crystal; symmetry; method; result
CoNiSi4; Pmmn; PET-OMat-S (machine-learned potential); conventional cell volume (Z = 2) 155.4 Å³
L12 AuAg3; Pm-3m; revPBE+D3(BJ); "unit cell volume 65.80 Å³; number of atoms in the cell 4"
Mo4Cu3Pt; Fmm2, orthorhombic; r2SCAN; "unit-cell volume 449.3 Å³; number of formula units Z 4; volume per atom 14.04 Å³"
ScNi2P2; P-3m1; r2SCAN; volume of the unit cell (5 atoms) 71.60 Å³